| compound | symmetry | system | method | electronic DOS in a window of about ±0.2 eV centered on the Fermi energy [states/eV per atom] |
|---|---|---|---|---|
| SrNiGe2 | Cmcm | +2.4% biaxial strain in the (010) plane | EV93 | 0.544 |
| ordered In0.8Al0.2P0.2Sb0.8 | No. 160 | - | DFT-PBEsol | 0.040 |